Computed values

When vacancy-ordered double perovskite Cs2SnCl6 (Fm-3m) is calculated with PET-OMat-S (machine-learned potential), the unit-cell volume (Z = 4) is 1245 Å³ and the volume per atom is 34.59 Å³.
When VFe₃ (I4/mmm, No. 139) is calculated with r²SCAN+rVV10 (remark: doubtful), the unit-cell volume is 96.40 Å³ and the number of atoms in the cell is 8.
When Ta₃Cr₅ (P4/mmm, No. 123) is calculated with r²SCAN, the unit-cell volume (8 atoms) is 110.9 Å³ and the volume per atom is 13.86 Å³.
We ran PET-OMAD-S (machine-learned potential) on cubic perovskite BaZrO₃ and found that its unit-cell volume is 73.19 Å³, its number of atoms in the cell is 5 and its volume per atom is 14.64 Å³.
We ran r²SCAN on HoMn₂ (P6₃/mmc, No. 194) and found that its unit-cell volume (Z = 4) is 236.2 Å³.
When Pd₂Se₃ (R3̄m, No. 166) is calculated with r²SCAN+rVV10, the unit-cell volume (hexagonal axes) is 284.5 Å³ and the number of atoms in the cell is 15.
When Mg₂HgZnS₄ (P4̄m2, No. 115) is calculated with r²SCAN, the unit-cell volume is 181.2 Å³ and the number of formula units Z is 1.
We ran rVV10 on MnCo₃Ni₄Al₈ (I4/mmm, No. 139) and found that its unit-cell volume (Z = 2) is 384.7 Å³ and its volume per atom is 12.02 Å³.